GaMgBi$_{2}$ (space group No. 123) / DFT (PBEsol) / unit cell volume 102.3 Å³ / number of atoms in the cell 4
LiMg$_{6}$ScO$_{8}$ (space group No. 123) / r2SCAN meta-GGA / cell volume 149.8 Å³ / number of atoms in the cell 16 / volume per atom 9.360 Å³